1. Ba3Hf2MnO9 (P-3m1, #164): LDA+U (remark: other calculations of this phase find no net moment) magnetic moment per formula unit 3.0 μB
2. Heusler Co2MnSi (Fm-3m, #225): DFT (r2SCAN) magnetic moment per formula unit 5.0 μB